{"compound": "lanthanum indium selenide La3InSe6", "space_group": "#36", "system": "(2 2 1) surface plane", "method": "r2SCAN+rVV10", "γ_surf [J/m^2]": 0.6}